DFT results

Task: estimate the PET-OMat-S (machine-learned potential) result for WGeSi (I4mm).
Answer: conventional cell volume (6 atoms) 87.20 Å³

Q: What does MACE-MPA-0 (machine-learned potential) give for tetragonal Pt2LaGeSi (P4/nmm)?
A: The conventional cell volume (Z = 2) is 191.8 Å³.

Q: What does GGA-PBEsol give for orthorhombic AlBP2 (Pmn21)?
A: The conventional cell volume (8 atoms) is 124.2 Å³ and the volume per atom is 15.53 Å³.

Task: estimate the GGA-PBEsol result for rhombohedral GdKTe2 (R-3m).
Answer: conventional cell volume (hexagonal axes, 12 atoms) 418.4 Å³

Task: estimate the r²SCAN result for CsCl-type TlBr (Pm-3m).
Answer: conventional cell volume (2 atoms) 63.76 Å³

Task: estimate the r²SCAN result for orthorhombic Pd4SrAs2 (Cmmm).
Answer: conventional cell volume 260.7 Å³ and number of atoms in the cell 14

Task: estimate the HISS result for antiperovskite Sc3InN (Pm-3m).
Answer: conventional cell volume 87.61 Å³, number of atoms in the cell 5 and volume per atom 17.52 Å³

Q: What does DFT-LDA give for tetragonal ZnNaSb (P4/nmm)?
A: The conventional cell volume (6 atoms) is 134.7 Å³ and the volume per atom is 22.44 Å³.

Q: What does MACE-MPA-0 (machine-learned potential) give for monoclinic Nb3LiO8 (C2/c)?
A: The conventional cell volume is 585.3 Å³ and the number of formula units Z is 4.

Q: What does SevenNet-0 (machine-learned potential) give for orthorhombic IrAgRu10Mo2W2 (Imm2)?
A: The conventional cell volume (Z = 2) is 473.7 Å³.

Task: estimate the DFT-LDA result for cubic RhMo3 (Pm-3n).
Answer: conventional cell volume 117.7 Å³, number of formula units Z 2 and volume per atom 14.71 Å³

Task: estimate the r²SCAN result for tetragonal In4Cu3 (I4/mmm).
Answer: conventional cell volume (14 atoms) 268.8 Å³ and volume per atom 19.20 Å³

Q: What does GGA-PBEsol give for rhombohedral Sn2SrAs2 (R-3m)?
A: The conventional cell volume (hexagonal axes, Z = 3) is 406.8 Å³.

Q: What does r²SCAN give for tetragonal CuFe3Mn4As4 (P4/nmm)?
A: The conventional cell volume is 352.6 Å³ and the number of formula units Z is 2.

Task: estimate the optB86b-vdW result for La2GeI2 (R-3m).
Answer: conventional cell volume (hexagonal axes, 15 atoms) 554.2 Å³

Q: What does MS-PBEl give for rhombohedral Ir3CoSb4Te4 (R3)?
A: The conventional cell volume (hexagonal axes, Z = 3) is 771.6 Å³.

Task: estimate the PET-OMAD-S+D3(BJ) (machine-learned potential) result for Ga2S2Se (Imm2).
Answer: conventional cell volume (10 atoms) 210.4 Å³

Q: What does GGA-PBEsol give for triclinic Tc2As3P5 (P1)?
A: The conventional cell volume is 168.6 Å³ and the number of formula units Z is 1.

Task: estimate the PET-OMat-S (machine-learned potential) result for orthorhombic V3HfO8 (Pmmm).
Answer: conventional cell volume (Z = 1) 131.5 Å³ and volume per atom 10.95 Å³

Task: estimate the r²SCAN result for triclinic SnZn4Ge3N8 (P1).
Answer: conventional cell volume (16 atoms) 189.7 Å³

Q: What does EAM (force field) give for monoclinic PdPt4 (C2/m)?
A: The conventional cell volume (10 atoms) is 149.4 Å³ and the volume per atom is 14.94 Å³.

Q: What does r2SCAN+rVV10 give for Na2ThTe3 (C2/m)?
A: The conventional cell volume (Z = 4) is 789.8 Å³.

Q: What does GGA-PBE give for Na2Pb6BiSbO12 (R-3)?
A: The conventional cell volume (hexagonal axes, 66 atoms) is 1073 Å³.

Task: estimate the DFT-LDA result for monoclinic CdCu2SiS2Se2 (C2).
Answer: conventional cell volume (16 atoms) 316.4 Å³